First-principles data

| formula | space group | functional | result |
|---|---|---|---|
| PtC₁₀N₂H₁₀Cl₂ | P1̄ | r2SCAN+rVV10 | electrons per atom (filled shells, C 2p) 2.9; band centre from the valence band top (filled shells, C 2p) -5.42 eV; electrons per atom (filled shells, Cl 3p) 5.5; band centre from the valence band top (filled shells, Cl 3p) -2.19 eV |
| Y-Pd-Bi compound Y₁₂Pd₆Bi | Im3̄ | r2SCAN meta-GGA | electrons per atom (filled shells, Bi 6p) 3.9; band centre from the Fermi level (filled shells, Bi 6p) -3.10 eV |
| ScCoAs | Pnma | r2SCAN meta-GGA | electrons per atom (filled shells, As 4p) 4.0; band centre from the Fermi level (filled shells, As 4p) -4.50 eV |
| C₂₄H₂₀O₁₀S₂ | P1̄ | r2SCAN+rVV10 | electrons per atom (filled shells, C 2p) 2.7; band centre from the valence band top (filled shells, C 2p) -4.95 eV; electrons per atom (filled shells, H 1s) 0.6; band centre from the valence band top (filled shells, H 1s) -5.84 eV; electrons per atom (filled shells, O 2p) 4.7; band centre from the valence band top (filled shells, O 2p) -3.69 eV |
| Ba-Ga-Sn compound Ba₂GaSn₂ | Amm2 | r2SCAN meta-GGA | electrons per atom (filled shells, Sn 5s) 1.6; band centre from the Fermi level (filled shells, Sn 5s) -6.78 eV; electrons per atom (filled shells, Sn 5p) 3.3; band centre from the Fermi level (filled shells, Sn 5p) -1.59 eV |
| La-Y-Rh-Zn compound LaYRhZn | F4̄3m | r2SCAN meta-GGA | electrons per atom (filled shells, La 5d) 2.6; band centre from the Fermi level (filled shells, La 5d) -2.09 eV; electrons per atom (filled shells, La 4f) 0.2; band centre from the Fermi level (filled shells, La 4f) -1.64 eV; electrons per atom (filled shells, Y 4d) 2.1; band centre from the Fermi level (filled shells, Y 4d) -2.09 eV |
| Ti-Ta-Mo-Mn compound TiTaMoMn | F4̄3m | r2SCAN meta-GGA | electrons per atom (filled shells, Ti 3d) 2.8; band centre from the Fermi level (filled shells, Ti 3d) -1.68 eV; electrons per atom (filled shells, Ta 5d) 4.0; band centre from the Fermi level (filled shells, Ta 5d) -2.20 eV; electrons per atom (filled shells, Mo 4d) 5.5; band centre from the Fermi level (filled shells, Mo 4d) -1.99 eV |
| Nb-Rh-Cu-In compound NbRhCuIn | F4̄3m | r2SCAN meta-GGA | electrons per atom (filled shells, Nb 4d) 4.3; band centre from the valence band top (filled shells, Nb 4d) -2.39 eV; electrons per atom (filled shells, Rh 4d) 8.3; band centre from the valence band top (filled shells, Rh 4d) -2.79 eV; electrons per atom (filled shells, Cu 3d) 9.7; band centre from the valence band top (filled shells, Cu 3d) -3.05 eV |
| W₃Te₄ (tungsten telluride) | R3̄ | r2SCAN+rVV10 | electrons per atom (filled shells, W 5d) 5.1; band centre from the Fermi level (filled shells, W 5d) -2.47 eV; electrons per atom (filled shells, Te 5s) 1.8; band centre from the Fermi level (filled shells, Te 5s) -11.39 eV; electrons per atom (filled shells, Te 5p) 4.2; band centre from the Fermi level (filled shells, Te 5p) -3.06 eV |
| La-Au-Sn compound La₈AuSn₂ | C2/m | r2SCAN meta-GGA | electrons per atom (filled shells, La 5d) 2.2; band centre from the Fermi level (filled shells, La 5d) -1.28 eV; electrons per atom (filled shells, La 4f) 0.1; band centre from the Fermi level (filled shells, La 4f) -1.03 eV; electrons per atom (filled shells, Au 5d) 9.5; band centre from the Fermi level (filled shells, Au 5d) -5.16 eV |
| Hf4GaC2 | Cmcm | r2SCAN meta-GGA | electrons per atom (filled shells, Hf 5d) 2.9; band centre from the Fermi level (filled shells, Hf 5d) -2.67 eV; electrons per atom (filled shells, Ga 4s) 1.1; band centre from the Fermi level (filled shells, Ga 4s) -6.84 eV; electrons per atom (filled shells, Ga 4p) 2.5; band centre from the Fermi level (filled shells, Ga 4p) -2.32 eV |
| LaPt₂GaSi (lanthanum platinum gallium silicide) | P4/nmm | r2SCAN meta-GGA | electrons per atom (filled shells, Ga 4s) 1.1; band centre from the Fermi level (filled shells, Ga 4s) -6.58 eV; electrons per atom (filled shells, Ga 4p) 2.1; band centre from the Fermi level (filled shells, Ga 4p) -3.23 eV; electrons per atom (filled shells, Si 3p) 2.8; band centre from the Fermi level (filled shells, Si 3p) -4.07 eV |
| C₄H₉NO | P2₁/c | r2SCAN+rVV10 | electrons per atom (filled shells, C 2p) 2.8; band centre from the valence band top (filled shells, C 2p) -3.94 eV; electrons per atom (filled shells, H 1s) 0.7; band centre from the valence band top (filled shells, H 1s) -4.51 eV; electrons per atom (filled shells, O 2p) 4.7; band centre from the valence band top (filled shells, O 2p) -2.37 eV |
| Nb-Ir-In compound NbIrIn | P6̄2m | r2SCAN meta-GGA | electrons per atom (filled shells, In 5p) 2.3; band centre from the Fermi level (filled shells, In 5p) -3.90 eV |
| LaIr₂As₂ (lanthanum iridium arsenide) | P4/nmm | r2SCAN meta-GGA | electrons per atom (filled shells, As 4s) 1.5; band centre from the Fermi level (filled shells, As 4s) -12.25 eV; electrons per atom (filled shells, As 4p) 3.4; band centre from the Fermi level (filled shells, As 4p) -4.84 eV |
| Sc₆OsTe₂ (scandium osmium telluride) | P6̄2m | r2SCAN meta-GGA | electrons per atom (filled shells, Te 5p) 4.6; band centre from the Fermi level (filled shells, Te 5p) -4.68 eV |
| Hf-Ta-Co compound HfTaCo₄ | F4̄3m | r2SCAN meta-GGA | electrons per atom (filled shells, Hf 5d) 3.2; band centre from the Fermi level (filled shells, Hf 5d) -2.93 eV; electrons per atom (filled shells, Ta 5d) 4.1; band centre from the Fermi level (filled shells, Ta 5d) -2.74 eV; electrons per atom (filled shells, Co 3d) 7.8; band centre from the Fermi level (filled shells, Co 3d) -2.72 eV |
| C₄H₁₄Cl₄N₂Pd | P2₁/c | r2SCAN+rVV10 | electrons per atom (filled shells, N 2p) 3.9; band centre from the valence band top (filled shells, N 2p) -8.43 eV; electrons per atom (filled shells, H 1s) 0.6; band centre from the valence band top (filled shells, H 1s) -6.55 eV; electrons per atom (filled shells, Pd 4d) 8.8; band centre from the valence band top (filled shells, Pd 4d) -1.73 eV |
| ScAg2Si2 | I4/mmm | r2SCAN meta-GGA | electrons per atom (filled shells, Sc 3d) 1.9; band centre from the Fermi level (filled shells, Sc 3d) -2.16 eV; electrons per atom (filled shells, Ag 4d) 9.7; band centre from the Fermi level (filled shells, Ag 4d) -6.02 eV; electrons per atom (filled shells, Si 3p) 3.4; band centre from the Fermi level (filled shells, Si 3p) -3.89 eV |
| CsSrAcBr₆ (cesium strontium actinium bromide) | P3̄1c | r2SCAN+rVV10 | electrons per atom (filled shells, Cs 5p) 6.0; band centre from the valence band top (filled shells, Cs 5p) -6.04 eV; electrons per atom (filled shells, Ac 6d) 1.6; electrons per atom (filled shells, Ac 5f) 0.4; band centre from the valence band top (filled shells, Ac 5f) -0.48 eV; electrons per atom (filled shells, Br 4p) 5.6 |
| MnVTe₄ (manganese vanadium telluride) | P2/m | r2SCAN+rVV10 | electrons per atom (filled shells, Te 5p) 4.4; band centre from the Fermi level (filled shells, Te 5p) -2.72 eV |
| C₂₀H₂₆CuN₄O₈ | P1̄ | r2SCAN+rVV10 | electrons per atom (filled shells, C 2p) 2.7; band centre from the valence band top (filled shells, C 2p) -5.90 eV; electrons per atom (filled shells, O 2p) 4.7; band centre from the valence band top (filled shells, O 2p) -4.86 eV |
| BaPd2O4 | I41/a | r2SCAN meta-GGA | electrons per atom (filled shells, Ba 5p) 5.9; band centre from the Fermi level (filled shells, Ba 5p) -10.95 eV; electrons per atom (filled shells, Pd 4d) 8.2; band centre from the Fermi level (filled shells, Pd 4d) -2.93 eV; electrons per atom (filled shells, O 2p) 5.0; band centre from the Fermi level (filled shells, O 2p) -3.09 eV |
| RbMnHP3O10 | C2/c | r2SCAN+U | electrons per atom (filled shells, Rb 4p) 6.0; band centre from the valence band top (filled shells, Rb 4p) -9.07 eV; electrons per atom (filled shells, Mn 3d) 4.8; band centre from the valence band top (filled shells, Mn 3d) -3.71 eV; electrons per atom (filled shells, H 1s) 0.4; band centre from the valence band top (filled shells, H 1s) -8.54 eV |